DFT results

## intermetallic Mn2Al5Ga (Pbam, #55)
PBEsol results
remark: not the ground state
lowest Γ-point phonon frequency excluding acoustic modes (imaginary reported as negative): 73.18 cm^-1

## NbTe (niobium telluride) (P63/mmc, #194)
PET-MAD-S 1.6 (machine-learned potential) results
lowest Γ-point phonon frequency excluding acoustic modes (imaginary reported as negative): 136.8 cm^-1

## Sr4N2HI (R-3m, #166), lattice parameters set to Ba4N2HI values
r2SCAN results
lowest Γ-point phonon frequency excluding acoustic modes (imaginary reported as negative): 23.51 cm^-1
average high-frequency dielectric constant: 4.718
long-wavelength index of refraction (isotropic average): 2.172
Δn (ne − no): -0.050

## Ni5ZnSe (P4/mmm)
SevenNet-l3i5 (machine-learned potential) results
lowest Γ-point phonon frequency excluding acoustic modes (imaginary reported as negative): 103.6 cm^-1

## BaCaAg4S4 (barium calcium silver sulfide) (C2/m, #12)
PBEsol results
lowest Γ-point phonon frequency excluding acoustic modes (imaginary reported as negative): 45.18 cm^-1

## CsCl2 (cesium chloride) (I4/mmm, #139)
r2SCAN results
lowest Γ-point phonon frequency excluding acoustic modes (imaginary reported as negative): 21.41 cm^-1
average high-frequency dielectric constant: 2.966
long-wavelength index of refraction (isotropic average): 1.722
Δn (ne − no): 0.633

## intermetallic ZrCoNi4 (F-43m, #216), at 2.5 GPa
HSE06 results
lowest Γ-point phonon frequency excluding acoustic modes (imaginary reported as negative): 128.3 cm^-1

## BaBiO2I (I4mm, #107), [100], [001] shear strain component = +6.75%
r2SCAN results
lowest Γ-point phonon frequency excluding acoustic modes (imaginary reported as negative): 52.44 cm^-1
average high-frequency dielectric constant: 5.078
long-wavelength index of refraction (isotropic average): 2.253

## Zr6WPt (I4/mmm), at 1.5 GPa
PET-OMAD-S (machine-learned potential) results
lowest Γ-point phonon frequency excluding acoustic modes (imaginary reported as negative): 95.37 cm^-1

## intermetallic Pt2CuAl4 (R-3m, #166)
MACE-MPA-0 (machine-learned potential) results
lowest Γ-point phonon frequency excluding acoustic modes (imaginary reported as negative): 60.82 cm^-1

## intermetallic VPd (Pmma, #51), -0.75% [100] uniaxial strain
optPBE-vdW results
lowest Γ-point phonon frequency excluding acoustic modes (imaginary reported as negative): 60.23 cm^-1

## AgCuAl2Te4 (silver copper aluminum telluride) (I-4, #82), +1% biaxial strain parallel to (100)
r2SCAN results
lowest Γ-point phonon frequency excluding acoustic modes (imaginary reported as negative): 45.16 cm^-1
average high-frequency dielectric constant: 8.182
long-wavelength index of refraction (isotropic average): 2.860